Simulation summary

TiS5 (titanium sulfide) [Cmcm, #63] / rVV10 / unit-cell volume: 501.8 Å³ / number of formula units Z: 4 / volume per atom: 20.91 Å³
rock-salt titanium mononitride / LDA / unit cell volume: 72.59 Å³ / number of formula units Z: 4
MnMgGe2O6 [C2/c, #15] / r2SCAN+U / unit-cell volume: 454.8 Å³ / number of formula units Z: 4
intermetallic WAl5 [R32, #155] / HSEsol / unit-cell volume (hexagonal axes, Z = 3): 269.6 Å³ / volume per atom: 14.98 Å³
Mg2NbN3 (magnesium niobium nitride) [P2_1/c, #14] / r²SCAN / volume of the unit cell (24 atoms): 252.7 Å³ / volume per atom: 10.53 Å³
Ca3ZnP [Pnma] / r2SCAN+rVV10 / cell volume V (20 atoms): 550.4 Å³
CuAu-ordered Ga2AsP [P-4m2, #115] / r2SCAN+rVV10 / unit cell volume: 85.00 Å³ / number of atoms in the cell: 4
Sc3MoN4 (scandium molybdenum nitride) [I-43m, #217] / HSEsol / unit cell volume (Z = 8): 675.8 Å³